First-principles data

1. CaC2 (Immm): r2SCAN meta-GGA density 2.11 g/cm3, atomisation energy per atom 5.77 eV per atom; vs measured: CaC2 (tetragonal, I4/mmm): density 2.2 g/cm³
2. triclinic SrCr(BO$_3$)$_2$ (P$\bar{1}$, No. 2): r²SCAN+U density 3.89 g/cm3, decomposition energy ΔE$_d$ (compound minus competing phases) 83 meV per atom
3. trigonal KPbVO$_4$ (P$\bar{3}$m1, No. 164): r2SCAN meta-GGA density 5.26 g/cm3, decomposition energy ΔE$_d$ (compound minus competing phases) 73 meV per atom, atomisation energy per atom 4.97 eV per atom
4. rhombohedral Fe$_8$N$_7$ (R$\bar{3}$m, No. 166): r2SCAN meta-GGA density 5.48 g/cm3, decomposition energy ΔE$_d$ (compound minus competing phases) 139 meV per atom, atomisation energy per atom 4.73 eV per atom, N(E$_F$) 0.32 per eV per atom
5. trigonal Tl$_4$MoO$_5$ (P31c, No. 159): r2SCAN meta-GGA density 6.39 g/cm3, atomisation energy per atom 4.13 eV per atom
6. cubic Ti$_2$NiOs (Fm$\bar{3}$m, No. 225): r2SCAN meta-GGA density 10.13 g/cm3, decomposition energy ΔE$_d$ (compound minus competing phases) 33 meV per atom, atomisation energy per atom 6.11 eV per atom, N(E$_F$) 0.40 per eV per atom
7. orthorhombic TiNiB$_2$ (Pnma, No. 62): GGA-PBE density 5.74 g/cm3, decomposition energy ΔE$_d$ (compound minus competing phases) 118 meV per atom, atomisation energy per atom 6.35 eV per atom, N(E$_F$) 0.50 per eV per atom
8. rhombohedral MnCl$_3$ (R3, No. 146): r²SCAN+rVV10 density 2.94 g/cm3, decomposition energy ΔE$_d$ (compound minus competing phases) 30 meV per atom, atomisation energy per atom 3.23 eV per atom
9. orthorhombic NiNbTe$_2$ (Pmna, No. 53): GGA-PBE density 6.90 g/cm3, decomposition energy ΔE$_d$ (compound minus competing phases) -38 meV per atom, atomisation energy per atom 4.59 eV per atom, N(E$_F$) 0.62 per eV per atom
10. CaMnO2Cl (C2/m): r²SCAN+U density 3.33 g/cm3
11. Na3YH2O2 (R-3m): r2SCAN meta-GGA density 2.88 g/cm3, atomisation energy per atom 3.88 eV per atom
12. ThRh2Si2 (I4/mmm): r2SCAN meta-GGA density 9.62 g/cm3, atomisation energy per atom 6.37 eV per atom, N(E$_F$) 0.544 per eV per atom
13. tetragonal Li$_2$NiN (P4/mmm, No. 123): r2SCAN meta-GGA density 2.54 g/cm3, atomisation energy per atom 3.55 eV per atom, N(E$_F$) 0.18 per eV per atom
14. hexagonal Rb$_2$PtBr$_6$ (P6$_3$mc, No. 186): r²SCAN+rVV10 density 5.07 g/cm3, decomposition energy ΔE$_d$ (compound minus competing phases) 20 meV per atom, atomisation energy per atom 3.02 eV per atom
15. hexagonal Y$_2$O$_2$S: r2SCAN meta-GGA density 4.89 g/cm3, decomposition energy ΔE$_d$ (compound minus competing phases) -105 meV per atom, atomisation energy per atom 6.89 eV per atom; vs measured: density 4.86 g/cm³
16. rhombohedral Sr$_3$MoN$_4$ (R3c, No. 161): r2SCAN meta-GGA density 5.04 g/cm3, atomisation energy per atom 4.75 eV per atom
17. CdCl2-type CdBr$_2$: r²SCAN+D4 density 5.14 g/cm3, decomposition energy ΔE$_d$ (compound minus competing phases) -110 meV per atom; vs measured: density 5.192 g/cm³ (C19)
18. tetragonal SrCa$_2$Cu$_2$N$_3$ (I4/mmm, No. 139): r2SCAN meta-GGA density 4.28 g/cm3, atomisation energy per atom 4.14 eV per atom, N(E$_F$) 0.338 per eV per atom
19. tetragonal LiTl$_4$Cl$_5$ (P4/m, No. 83): r²SCAN+rVV10 density 6.28 g/cm3, decomposition energy ΔE$_d$ (compound minus competing phases) 40 meV per atom, atomisation energy per atom 3.12 eV per atom
20. Ruddlesden–Popper K$_2$NiF$_4$: r²SCAN+rVV10 density 3.45 g/cm3, decomposition energy ΔE$_d$ (compound minus competing phases) -5 meV per atom, atomisation energy per atom 4.24 eV per atom
21. monoclinic NaFeTi$_3$O$_8$ (Cm, No. 8): r²SCAN+U density 4.00 g/cm3, decomposition energy ΔE$_d$ (compound minus competing phases) 1 meV per atom; vs measured: NaFeTi3O8 (freudenbergite, C2/m): density 3.97 g/cm³ (calculated from X-ray cell)
22. monoclinic Eu$_2$AlF$_7$ (C2/m, No. 12): GGA-PBE density 4.73 g/cm3, decomposition energy ΔE$_d$ (compound minus competing phases) 49 meV per atom, atomisation energy per atom 5.17 eV per atom
23. tetragonal ReGaGe (I4mm, No. 107): r2SCAN meta-GGA density 12.62 g/cm3, atomisation energy per atom 4.79 eV per atom
24. 3C-GaP, (001)-plane biaxial strain: -0.75%: GGA-PBEsol density 4.192 g/cm3, average nearest-neighbor distance 2.349 angstrom, d$_{min}$(P–first shell) 2.349 angstrom, distance from phosphorus to the furthest atom in its first coordination sphere 2.349 angstrom, lattice strain perpendicular to the (001) planes 0.666 %; vs measured: unstrained GaP (zinc-blende, F-43m): density 4.129 g/cm³ (X-ray density from lattice constant)